First-principles data

| Formula | Symmetry | Method | Theoretical density [g/cm³] | Decomposition energy ΔEd (compound minus competing phases) [meV/atom] | Cohesive energy (E_coh) [eV per atom] |
|---|---|---|---|---|---|
| Al3Ge2As3 | R3m | r2SCAN meta-GGA | 4.07 | 40 | 3.82 |
| Ag2Ga2TeS3 | C2 | r2SCAN meta-GGA | 5.10 | 25 | 3.34 |